DFT results

## Pt2Si3 [P63/mmc]
MACE-MPA-0 (machine-learned potential) results
cell volume V: 160.4 Å³
number of formula units Z: 2